A15 HgTi3 (Pm-3n, No. 223) by DFT (PBEsol) => lowest zone-center optical phonon frequency (negative if imaginary) 93.48 cm⁻¹, orientation-averaged linear thermal expansion coefficient αL(300 K) 9.759 10⁻⁶/K, Grüneisen constant γ at 300 K 1.640, isobaric heat capacity at 300 K 97.04 J/(mol K), entropy S at T = 298.15 K 125.80 J/(mol K)
aluminium diboride (AlB2) (P6/mmm, No. 191) by PBEsol, harmonic, at constant volume => isochoric heat capacity at T = 298 K from harmonic lattice dynamics (DFT-PBEsol) 47.7 J/(mol K) [lab value: heat capacity = 43.64 J/(mol K) (298.15 K)]